Computed values

Y3Sc2Ga2N7 (space group I4/mmm), constrained to the Y3Sc2In2N7 lattice by DFT-HSE06 → ⟨dNN⟩ 2.199 angstrom, average nearest-neighbor distance at the 6-coordinate Ga site 2.316 angstrom
TaTiMo2 (space group C2/m) by DFT-r2SCAN → average DOS within approximately ±0.2 eV of the Fermi level 1.049 states/eV per atom, ⟨vF⟩ 4.677 10⁵ m/s, polarization-averaged intraband plasma energy 6.997 eV, direction-averaged ρλ 5.802 10⁻¹⁶ Ω m²
CrRhO4 (space group Cmmm) by DFT-HSE06 → calculated spin-resolved band gap (one channel) 2.53 eV
ErCu4Cd (space group F-43m) by DFT-r2SCAN → shear modulus G 56.1 GPa, Young's modulus of elasticity 145 GPa, lateral contraction ratio ν 0.30, mass density 9.88 g/cm^3, bulk modulus (K) 118 GPa, universal anisotropy 0.12